Computed values

formula & symmetry & method & computed excess of the least direct gap over the band gap in TASK [eV] \\
\hline
monoclinic SnGeS$_3$ & #14 & TASK & 0.24 \\
hexagonal W$_7$Se$_6$S$_8$ & #190 & TASK & 0.23 \\
orthorhombic In$_3$AsP$_2$ & #44 & TASK & 0.00 \\